{"formula": "amorphous HfSiO4", "case": "Hf on Si's site", "xc": "HSE06", "remark": "this method missed its lab check; a learned potential made the glass", "std. dev. over sites, vertical level vs. VBM, +1 → 0 [eV]": 0.27}
{"formula": "a-Ti33.33O66.67", "case": "chlorine interstitial (Cl_i)", "xc": "HSE06", "remark": "this method missed its lab check; a learned potential made the glass", "std. dev. over sites, vertical level vs. VBM, 0 → +1 [eV]": 0.26, "std. dev. over sites, vertical level vs. VBM, 0 → -1 [eV]": 0.45}
{"formula": "a-Zr33.33O66.67", "case": "sodium atom occupying a zirconium site (Na_Zr)", "xc": "HSE06", "remark": "this method missed its lab check; a learned potential made the glass", "std. dev. over sites, vertical level vs. VBM, -2 → -3 [eV]": 0.29}
{"formula": "a-Al50N50", "case": "cobalt interstitial (Co_i)", "xc": "HSE06", "remark": "this method missed its lab check in oxides; a learned potential made the glass", "std. dev. over sites, vertical level vs. VBM, +3 → +2 [eV]": 0.31, "std. dev. over sites, vertical level vs. VBM, +2 → +1 [eV]": 0.50, "std. dev. over sites, vertical level vs. VBM, +1 → +2 [eV]": 0.33, "std. dev. over sites, vertical level vs. VBM, 0 → +1 [eV]": 0.39}
{"formula": "a-Ga40O60", "case": "copper interstitial (Cu_i)", "xc": "HSE06", "remark": "this method missed its lab check; a learned potential made the glass; only 3 of 6 sites gave a value", "std. dev. over sites, vertical level vs. VBM, +3 → +2 [eV]": 0.17}
{"formula": "amorphous Y2O3", "case": "La on Y's site", "xc": "HSE06", "remark": "this method missed its lab check; a learned potential made the glass; only 2 of 6 sites gave a value", "std. dev. over sites, vertical level vs. VBM, +1 → 0 [eV]": 0.26}
{"formula": "InGaZnO₄ glass", "case": "Te substitutional on Ga (Te_Ga)", "xc": "HSE06", "remark": "this method missed its lab check; a learned potential made the glass; often inside a band", "std. dev. over sites, vertical level vs. VBM, +2 → +3 [eV]": 0.28, "std. dev. over sites, vertical level vs. VBM, +1 → +2 [eV]": 0.18}
{"formula": "amorphous Si4O5N2", "case": "interstitial Co", "xc": "HSE06", "remark": "this method missed its lab check in oxides; a learned potential made the glass; HSE06 spreads holes too much in silica; only 3 of 6 sites gave a value", "std. dev. over sites, vertical level vs. VBM, +1 → 0 [eV]": 0.38}